Calculated properties

Calculations on orthorhombic Li2SbAsS4 in Imma with r2SCAN shifted to the HSE06 gap yield a calculated onset energy in excess of the band gap Eg of 0.41 eV, a direct absorption onset at α = 10 μm⁻¹ of 2.46 eV, a linear absorption coefficient (direct transitions, 589 nm) of 4.7 per μm and an ideal solar cell efficiency for a 0.5 μm thick absorber with direct absorption only of 16.3 %.
With PET-OMat-S+D3(BJ) (machine-learned potential), we obtain for a sheet of monoclinic TiGeTe6 in C2/m (2-layer slab) a cleaving energy of 0.45 J/m^2.
With r2SCAN+rVV10, we obtain for triclinic C12H44Cl12In2N6O4 in P-1 an energy separation ΔE to the next valence band of 0.01 eV.
With r2SCAN, we obtain for tetragonal Ti2Ni9Sb in P4/mmm an ε′(633 nm) of -2.1 and an ε2 at 633 nm of 37.
With HSE06, we obtain for trigonal KNaOsBr6 in P-31c a calculated Eg of 1.49 eV.
With HSE06, we obtain for MgInSnP in P4mm a calculated Eg of 0.00 eV.
Calculations on trigonal Ni4Pt2O9 in P-3c1 with r2SCAN+U yield a net spin moment with SOC of 6.04 μB per formula unit.
With r2SCAN+U, we obtain for angelellite (Fe4O3(AsO4)2) a compression modulus of 131 GPa.